Simulation summary

1. TiBi4 (space group Ibam): HSE06+D3(BJ) volume of the conventional unit cell 522.4 Å³, number of formula units Z 4
2. Co2HfSi2 (space group Fmmm): PBEsol (remark: doubtful: it relaxed to a cell whose proportions differ from the given one's by over 8%) volume of the conventional unit cell (20 atoms) 259.5 Å³
3. ZnTiIrGa (space group F-43m): r2SCAN volume of the conventional unit cell (Z = 4) 230.0 Å³, volume per atom 14.37 Å³
4. PbGeSe2 (space group P4mm): r²SCAN+rVV10 volume of the conventional unit cell 104.8 Å³, number of atoms in the cell 4, volume per atom 26.20 Å³
5. BaLa2In2Se7 (space group Pbam): PBE+D3 volume of the conventional unit cell 650.2 Å³, number of atoms in the cell 24
6. Mo6GaSi (space group Pm-3): HSE03 volume of the conventional unit cell 117.0 Å³, number of formula units Z 1
7. PtSSe (space group P2_1/m): PBE+D3(BJ) volume of the conventional unit cell (6 atoms) 111.1 Å³
8. WTa2S2Se4 (space group Cm): HSE06+D3(BJ) volume of the conventional unit cell (Z = 2) 345.9 Å³, volume per atom 19.22 Å³
9. MgGa2GeN4 (space group Pm): r2SCAN volume of the conventional unit cell (8 atoms) 92.79 Å³
10. Y4Rh2IrCu (space group P4/mmm): r2SCAN volume of the conventional unit cell 161.2 Å³, number of formula units Z 1
11. TaCr5N6 (space group Cm): PBE volume of the conventional unit cell 207.4 Å³, number of formula units Z 2
12. Y2NiSi2 (space group Cmcm): r2SCAN volume of the conventional unit cell (Z = 4) 396.0 Å³, volume per atom 19.80 Å³
13. Fr2YInI6 (space group Fm-3m): LDA+SOC volume of the conventional unit cell (Z = 4) 1824 Å³
14. NbWIr6 (space group P-6m2): r²SCAN+D3(BJ) volume of the conventional unit cell 115.7 Å³, number of atoms in the cell 8
15. 2H-GeC: GFN1-xTB (tight binding) volume of the conventional unit cell (Z = 2) 49.71 Å³, volume per atom 12.43 Å³
16. Ni3N2 (space group R-3c): r2SCAN volume of the conventional unit cell (hexagonal axes, Z = 6) 279.0 Å³, volume per atom 9.301 Å³
17. NaTlSe2 (space group P-6m2): r2SCAN volume of the conventional unit cell 117.0 Å³, number of atoms in the cell 4
18. CsCuO (space group Cmcm): MACE-MPA-0 (machine-learned potential) volume of the conventional unit cell (12 atoms) 316.8 Å³
19. LiBO2 (space group P21/c): r2SCAN volume of the conventional unit cell (Z = 4) 147.4 Å³
20. TlAg2InCl6 (space group R3): r²SCAN+rVV10 volume of the conventional unit cell (hexagonal axes) 775.8 Å³, number of atoms in the cell 30
21. GeF2 (space group Pnma): rev-vdW-DF2 volume of the conventional unit cell 191.4 Å³, number of formula units Z 4
22. NbZrCN (space group R3m): PBEsol volume of the conventional unit cell (hexagonal axes) 137.6 Å³, number of formula units Z 3
23. CdGeBi2 (space group I-42d): PET-OMAD-S (machine-learned potential) volume of the conventional unit cell (Z = 4) 548.4 Å³
24. Hf2TiSi3 (space group P-3m1): PBEsol volume of the conventional unit cell (6 atoms) 105.8 Å³, volume per atom 17.63 Å³